Computed values

Task: estimate the r2SCAN meta-GGA result for SrPtP (P-6m2).
Answer: cell volume per atom 22.0 A^3/atom

Task: estimate the r2SCAN+SOC result for KTlSe2H2 (I4/m).
Answer: magnitude of the valence-band spin splitting 0.00 meV, linear spin-splitting coefficient for holes 0.00 eV Å, spin-orbit-induced spin splitting in the conduction band 0.00 meV and CB spin-splitting coefficient α 0.00 eV Å

Q: What does r2SCAN meta-GGA give for Mo2Ti4C3P3 (C2/c)?
A: The V_zz(Mo) is 2.06 ×10²¹ V/m², the quadrupole asymmetry parameter for molybdenum is 0.86, the magnitude of C_Q(Mo) is 1.09 MHz and the highest zero-field quadrupole resonance frequency of the Mo nuclei is 0.296 MHz.

Task: estimate the r2SCAN+D3(BJ) result for PtTaSe4 (P2/m).
Answer: lattice parameter a 5.956 Å, cell length b 3.643 Å, unit-cell parameter c 6.276 Å, density 8.438 g/cm^3, mean distance to the closest neighbouring atom 2.547 Å and β (conventional cell) 90.23 degrees

Task: estimate the HSE06+SOC result for electron transport in ZnCaSrAs2 (Cmc2_1).
Answer: highest power factor normalised by the relaxation time at room temperature 4.1 ×10¹⁰ W/(m K² s), highest power factor normalised by the relaxation time at 600 K 12 ×10¹⁰ W/(m K² s) and highest power factor normalised by the relaxation time at 900 K 22 ×10¹⁰ W/(m K² s)

Task: estimate the r2SCAN meta-GGA result for Al4Ag2PtCo (P4mm).
Answer: calculated bandgap energy 0.00 eV

Q: What does HSE06 hybrid DFT give for Pt5ScSb (P4/mmm) (+3.6% uniaxial strain along [100])?
A: The electronic density of states near the Fermi level (within about 0.2 eV) is 0.102 states/eV per atom, the E_strained − E_unstrained is 11.50 meV atom⁻¹ and the uniaxial stress (+ tensile, − compressive) is 6.170 GPa.

Q: What does r2SCAN meta-GGA give for Mn4ZnMgS8 (I-4m2)?
A: The ρλ figure of merit along the worst transport axis is 58.0 ×10⁻¹⁶ Ω m².